First-principles data

| Compound | Symmetry | Theory | Conventional cell volume [Å³] | Number of atoms in the cell |
|---|---|---|---|---|
| Ca2SnN2 | C2/m | DFT-PBEsol | 327.8 | 20 |